Simulation summary

monoclinic K2CaCl4 in C2/m by r²SCAN (remark: doubtful) => conduction-band effective mass 0.96 m₀
monoclinic Al2Ge2O7 in C2/c by r2SCAN0 => static k value 7.0